First-principles data

| compound | symmetry | method | conventional cell volume [Å³] | number of atoms in the cell |
|---|---|---|---|---|
| CuCs<sub>5</sub>Se<sub>3</sub> | I4/mcm | PBE | 1646 | 36 |